First-principles data

Task: estimate the r²SCAN result for MnFe2Sn3 (Cmmm, No. 65).
Answer: volume of the conventional unit cell 225.3 Å³ and number of formula units Z 2

Q: What does SevenNet-0 (machine-learned potential) give for InAlS3 (R3c, No. 161)?
A: The volume of the conventional unit cell (hexagonal axes) is 594.9 Å³, the number of formula units Z is 6 and the volume per atom is 19.83 Å³.

Task: estimate the r²SCAN result for LaAuAs (P4/nmm, No. 129).
Answer: volume of the conventional unit cell 146.8 Å³ and number of atoms in the cell 6

Task: estimate the r²SCAN+D3(BJ) result for Ba2Pt2Al (R-3m, No. 166).
Answer: volume of the conventional unit cell (hexagonal axes) 483.7 Å³ and number of formula units Z 3

Task: estimate the r²SCAN+rVV10 result for C7H7ClN2S (P-1).
Answer: volume of the conventional unit cell (Z = 2) 400.0 Å³ and volume per atom 11.11 Å³

Q: What does PET-MAD-S 1.6 (machine-learned potential) give for SnGeSi (Cm, No. 8)?
A: The volume of the conventional unit cell (12 atoms) is 306.5 Å³.

Task: estimate the r²SCAN result for In5N4P (I-4m2, No. 119).
Answer: volume of the conventional unit cell 347.3 Å³ and number of formula units Z 2

Task: estimate the r²SCAN result for Li4CaSb2 (R-3m, No. 166).
Answer: volume of the conventional unit cell (hexagonal axes) 459.0 Å³ and number of atoms in the cell 21

Task: estimate the r²SCAN result for Li5MgHf18N24 (P-3m1, No. 164).
Answer: volume of the conventional unit cell (Z = 1) 531.8 Å³

Q: What does HSEsol give for Heusler TiPd2Al?
A: The volume of the conventional unit cell is 233.5 Å³ and the number of formula units Z is 4.

Task: estimate the r²SCAN+U result for Sr15Ni16MoO48 (P1, No. 1).
Answer: volume of the conventional unit cell (80 atoms) 963.2 Å³ and volume per atom 12.04 Å³

Task: estimate the GGA-PBE result for HfSiC2 (R3m, No. 160).
Answer: volume of the conventional unit cell (hexagonal axes) 159.6 Å³ and number of formula units Z 3